Computed values

Task: estimate the PBEsol result for HfFe₄Zr (F-43m) (-2% uniaxial strain along [001]).
Answer: mass density 10.06 g cm⁻³, avg. NN distance rNN 2.550 Å, shortest Hf–X distance (X in the first shell) 2.814 Å, longest center-to-vertex distance in the Hf coordination polyhedron 2.980 Å and mean strain normal to the load axis 0.731 %

Q: What does r²SCAN give for TaVPt₆ (P4/mmm)?
A: The modulus of rigidity (G) is 114 GPa, the Young's modulus is 298 GPa, the Poisson ratio (ν) is 0.31, the mass density is 19 g cm⁻³, the bulk modulus is 259 GPa and the universal elastic anisotropy (AU) is 0.34.

Q: What does r²SCAN give for Ca₈AgAl₂ (Immm)?
A: The electric field gradient Vzz at Ag is -10.7 ×10²¹ V/m², the EFG asymmetry (Ag) is 0.80, the electric field gradient Vzz at Al is -1.22 ×10²¹ V/m², the EFG asymmetry (Al) is 0.62, the Al quadrupolar coupling constant CQ (absolute value) is 4.32 MHz and the highest Al NQR frequency is 1.22 MHz.

Task: estimate the r²SCAN result for TiV₂Mo₃B₄ (Amm2).
Answer: n(B 2p) per atom summed over filled states 2.6 and EF-referenced center of mass of the occupied B 2p partial DOS -4.19 eV

Q: What does HSE06 give for Cs₂AgGdBr₆ (Fm-3m)?
A: The computed smallest valence-to-conduction band separation at the same k-point is 4.78 eV.

Q: What does r²SCAN give for Mg₂Ni₃Ir (R-3m)?
A: The net magnetic moment μ is 0.08 μB/atom.

Task: estimate the r²SCAN result for LaAuSn (P6₃mc).
Answer: Drude plasma energy ħΩ_p 0.88 eV, rms electron group velocity at EF 2.73 ×10⁵ m/s, ρ·λ 271 ×10⁻¹⁶ Ω m², smallest intraband plasma frequency 0.57 eV, Drude plasma energy (maximum over directions) 1.00 eV and figure of merit ρλ along the optimal transport axis 229 ×10⁻¹⁶ Ω m²

Task: estimate the HSE12s result for Mn₂V₂O₇ (C2/c).
Answer: net magnetic moment μ 0.91 μB/atom